formula	space group	case	method	result	experimental value
orthorhombic CuZrTiS$_4$	No. 74	-	r²SCAN	rigidity modulus 37.2 GPa; Young modulus 98.4 GPa; Poisson's ratio (μ) 0.32; theoretical density 4.13 g/cm3; bulk modulus 91.3 GPa; universal anisotropy index (5G_V/G$_R$ + K$_V$/K$_R$ − 6) 0.09	-
cubic LuIn$_3$	No. 221	-	r²SCAN	rigidity modulus 25 GPa; Young modulus 65 GPa	-
hexagonal Ti$_4$SnC$_3$	No. 194	-	PBEsol	rigidity modulus 138 GPa; Young modulus 334 GPa	-
hexagonal MnNi$_3$Ge$_2$	No. 194	-	r²SCAN	rigidity modulus 57 GPa; Young modulus 152 GPa	-
trigonal V$_2$Mn$_4$Al$_3$	No. 164	-	r²SCAN	rigidity modulus 65.0 GPa; Young modulus 161 GPa; Poisson's ratio (μ) 0.24; theoretical density 5.32 g/cm3; bulk modulus 103 GPa; universal anisotropy index (5G_V/G$_R$ + K$_V$/K$_R$ − 6) 3.4	-
Ag3Sn2Ge3P6	I-43m	-	r²SCAN	rigidity modulus 37 GPa; Young modulus 94 GPa	-
hexagonal Hf$_3$Zr$_3$CoAs$_2$	No. 189	-	r²SCAN	rigidity modulus 84.4 GPa; Young modulus 211 GPa; Poisson's ratio (μ) 0.25; theoretical density 9.88 g/cm3; bulk modulus 138 GPa; universal anisotropy index (5G_V/G$_R$ + K$_V$/K$_R$ − 6) 0.13	-
Ti19N20	P-1	-	r²SCAN	rigidity modulus 197 GPa; Young modulus 481 GPa	-
monoclinic HS$_2$IO$_8$	No. 14	-	r²SCAN+rVV10	rigidity modulus 12.6 GPa; Young modulus 31.4 GPa; Poisson's ratio (μ) 0.25; theoretical density 3.26 g/cm3; bulk modulus 18.7 GPa; universal anisotropy index (5G_V/G$_R$ + K$_V$/K$_R$ − 6) 1.9	-
monoclinic Ti$_2$Pd$_3$Au$_2$	No. 12	-	r²SCAN	rigidity modulus 55.8 GPa; Young modulus 151 GPa; Poisson's ratio (μ) 0.35; theoretical density 12.1 g/cm3; bulk modulus 167 GPa; universal anisotropy index (5G_V/G$_R$ + K$_V$/K$_R$ − 6) 1.1	-
tetragonal YCu$_4$Al$_8$Si	No. 139	-	r²SCAN	rigidity modulus 70.4 GPa; Young modulus 174 GPa; Poisson's ratio (μ) 0.23; theoretical density 4.30 g/cm3; bulk modulus 108 GPa; universal anisotropy index (5G_V/G$_R$ + K$_V$/K$_R$ − 6) 0.06	-
Ti2FeCu	P4/mmm	-	r²SCAN	rigidity modulus 54.5 GPa; Young modulus 144 GPa; Poisson's ratio (μ) 0.33; theoretical density 6.43 g/cm3; bulk modulus 138 GPa; universal anisotropy index (5G_V/G$_R$ + K$_V$/K$_R$ − 6) 0.03	-
rhombohedral Ca$_2$Rh$_3$Ga	No. 166	-	r²SCAN	rigidity modulus 48.3 GPa; Young modulus 127 GPa; Poisson's ratio (μ) 0.32; theoretical density 7.18 g/cm3; bulk modulus 119 GPa; universal anisotropy index (5G_V/G$_R$ + K$_V$/K$_R$ − 6) 0.39	-
hexagonal Zr$_3$NiIrAuAl$_3$	No. 174	-	r²SCAN	rigidity modulus 76.8 GPa; Young modulus 198 GPa; Poisson's ratio (μ) 0.29; theoretical density 8.57 g/cm3; bulk modulus 154 GPa; universal anisotropy index (5G_V/G$_R$ + K$_V$/K$_R$ − 6) 0.57	-
tetragonal SrPd$_2$InGa	No. 129	-	r²SCAN	rigidity modulus 21.6 GPa; Young modulus 59.5 GPa; Poisson's ratio (μ) 0.38; theoretical density 7.51 g/cm3; bulk modulus 81.7 GPa; universal anisotropy index (5G_V/G$_R$ + K$_V$/K$_R$ − 6) 0.41	-
orthorhombic ZrMnNi	No. 38	-	r²SCAN	rigidity modulus 75 GPa; Young modulus 188 GPa	-
orthorhombic MnAl$_2$	No. 63	-	r²SCAN	rigidity modulus 83.4 GPa; Young modulus 196 GPa; Poisson's ratio (μ) 0.18; theoretical density 4.27 g/cm3; bulk modulus 101 GPa; universal anisotropy index (5G_V/G$_R$ + K$_V$/K$_R$ − 6) 0.32	-
monoclinic Ca$_2$YNbO$_6$	No. 7	-	r²SCAN	rigidity modulus 64.7 GPa; Young modulus 166 GPa; Poisson's ratio (μ) 0.28; theoretical density 4.56 g/cm3; bulk modulus 124 GPa; universal anisotropy index (5G_V/G$_R$ + K$_V$/K$_R$ − 6) 0.24	-
cubic La$_3$ScO$_6$	No. 206	spin-restricted	r²SCAN	rigidity modulus 46.3 GPa; Young modulus 124 GPa	-
rhombohedral CuAu$_4$Zn$_2$Al	No. 166	-	r²SCAN	rigidity modulus 23.9 GPa; Young modulus 67.9 GPa; Poisson's ratio (μ) 0.42; theoretical density 13.6 g/cm3; bulk modulus 141 GPa; universal anisotropy index (5G_V/G$_R$ + K$_V$/K$_R$ − 6) 12	-
TbIrSi3	I4mm	-	r²SCAN	rigidity modulus 66.4 GPa; Young modulus 172 GPa; Poisson's ratio (μ) 0.29; theoretical density 8.48 g/cm3; bulk modulus 139 GPa; universal anisotropy index (5G_V/G$_R$ + K$_V$/K$_R$ − 6) 0.06	-
orthorhombic V$_2$Ga	No. 63	-	r²SCAN	rigidity modulus 79.7 GPa; Young modulus 202 GPa; Poisson's ratio (μ) 0.27; theoretical density 6.93 g/cm3; bulk modulus 142 GPa; universal anisotropy index (5G_V/G$_R$ + K$_V$/K$_R$ − 6) 1.5	-
Ba3Rh2In4	C2/m	-	r²SCAN	rigidity modulus 13.4 GPa; Young modulus 35.8 GPa; Poisson's ratio (μ) 0.34; theoretical density 6.67 g/cm3; bulk modulus 35.5 GPa; universal anisotropy index (5G_V/G$_R$ + K$_V$/K$_R$ − 6) 1.0	-
tetragonal ordered Sr$_{0.5}$Ca$_{0.5}$F$_2$	No. 123	-	r²SCAN	rigidity modulus 38.4 GPa; Young modulus 99.5 GPa; Poisson's ratio (μ) 0.30; theoretical density 3.81 g/cm3; bulk modulus 81.0 GPa; universal anisotropy index (5G_V/G$_R$ + K$_V$/K$_R$ − 6) 0.22	-
Y3GeN2	P63/mmc	-	r²SCAN	rigidity modulus 82.4 GPa; Young modulus 203 GPa; Poisson's ratio (μ) 0.23; theoretical density 5.76 g/cm3; bulk modulus 125 GPa; universal anisotropy index (5G_V/G$_R$ + K$_V$/K$_R$ − 6) 0.00	-
tetragonal La$_2$ZnIn	No. 123	-	r²SCAN	rigidity modulus 24.0 GPa; Young modulus 61.8 GPa; Poisson's ratio (μ) 0.29; theoretical density 6.63 g/cm3; bulk modulus 48.8 GPa; universal anisotropy index (5G_V/G$_R$ + K$_V$/K$_R$ − 6) 1.2	-
cubic Fe$_3$Ir	No. 225	-	r²SCAN	rigidity modulus 95 GPa; Young modulus 249 GPa	-
cubic CrPS	No. 198	-	r²SCAN	rigidity modulus 73.9 GPa; Young modulus 180 GPa; Poisson's ratio (μ) 0.22; theoretical density 3.89 g/cm3; bulk modulus 107 GPa; universal anisotropy index (5G_V/G$_R$ + K$_V$/K$_R$ − 6) 0.21	-
MgPt2Zn	I4/mmm	-	r²SCAN	rigidity modulus 68.4 GPa; Young modulus 180 GPa; Poisson's ratio (μ) 0.32; theoretical density 13.5 g/cm3; bulk modulus 165 GPa; universal anisotropy index (5G_V/G$_R$ + K$_V$/K$_R$ − 6) 0.98	-
tetragonal SrLa$_2$PtO$_5$	No. 127	-	r²SCAN	rigidity modulus 30.8 GPa; Young modulus 85.1 GPa; Poisson's ratio (μ) 0.38; theoretical density 7.71 g/cm3; bulk modulus 119 GPa; universal anisotropy index (5G_V/G$_R$ + K$_V$/K$_R$ − 6) 3.2	-
mariinskite (BeCr$_2$O$_4$)	-	-	r²SCAN+U	rigidity modulus 127 GPa; Young modulus 321 GPa; Poisson's ratio (μ) 0.26; theoretical density 4.63 g/cm3; bulk modulus 221 GPa; universal anisotropy index (5G_V/G$_R$ + K$_V$/K$_R$ − 6) 0.04	density = 4420 kg/m³
cubic EuCu$_3$Fe$_4$O$_{12}$	No. 204	-	r²SCAN+U	rigidity modulus 98.0 GPa; Young modulus 254 GPa; Poisson's ratio (μ) 0.30; theoretical density 6.25 g/cm3; bulk modulus 206 GPa; universal anisotropy index (5G_V/G$_R$ + K$_V$/K$_R$ − 6) 0.01	-